DFT results

compound, symmetry, functional, remark, net magnetic moment [μB per formula unit]
Nb3TiO8, C2/m, rSCAN, doubtful; another spin order may be lower, 2.10
magnesium vanadium oxide (Mg3V2O8), P2_1/c, r²SCAN+U, -, 0.00
cerium chromium boride (CeCrB4), Pbam, DFT-r2SCAN, -, 0.00
TmHS, P-6m2, DFT-r2SCAN, 4f moments left out, 0.00
europium osmium hydride (Eu2OsH6), Fm-3m, DFT-r2SCAN, -, 14.00
MoO2Br2, Cc, vdW-DF3-opt2, -, 0.00
potassium rhodium germanide (KRh4Ge6), I-42m, DFT-r2SCAN, -, 0.00
magnesium nickel oxide (Mg3NiO4), P4/mmm, r²SCAN+U, -, 0.00
cesium copper oxide (Cs2Cu3O4), R-3m, r²SCAN+U+rVV10, the magnetic order is undecided, 3.00
cesium potassium fluoride (CsK4F5), I4/mmm, DFT-r2SCAN, -, 0.00
FeIr7, Fm-3m, optB88-vdW, not the ground state, 3.17
Mg2Pd3Ti2O12, P-1, r²SCAN+U, -, 0.00
zircon-type EuCrO4, -, DFT-r2SCAN, -, 7.00
titanium nickel nitride (Ti3NiN), Cmcm, DFT-r2SCAN, -, 0.00
nickel silicide (Ni5Si), C2/m, r²SCAN-L, -, 1.07
intermetallic MnFe2Ni9, P4/mmm, DFT-PBEsol, -, 14.35